{"formula": "ZnBeSe2", "sg": "P-4m2, no. 115", "xc": "DFT-HSE06", "optical permittivity ε_opt": 5.81, "index of refraction (n)": 2.41, "birefringence": 0.018, "sub-bandgap reflectance": 0.171, "αel [Å³ per formula unit]": 11.7}
{"formula": "CdSc2S4 thiospinel", "xc": "DFT-HSE06", "optical permittivity ε_opt": 5.91, "index of refraction (n)": 2.43, "birefringence": 0.000, "sub-bandgap reflectance": 0.174, "αel [Å³ per formula unit]": 23.2}
{"formula": "K2Fe(SO4)2·2H2O", "sg": "P-1, no. 2", "xc": "r2SCAN+U and HSE06", "optical permittivity ε_opt": 2.36, "ε_ionic": 3.73, "index of refraction (n)": 1.54, "birefringence": 0.050, "sub-bandgap reflectance": 0.045, "αel [Å³ per formula unit]": 16.5}
{"formula": "BiCrO4", "sg": "Cmcm", "xc": "r2SCAN+U and HSE06", "remark": "has imaginary modes", "optical permittivity ε_opt": 4.83, "ε_ionic": 21.3, "index of refraction (n)": 2.20, "birefringence": 0.214, "sub-bandgap reflectance": 0.140, "αel [Å³ per formula unit]": 12.1}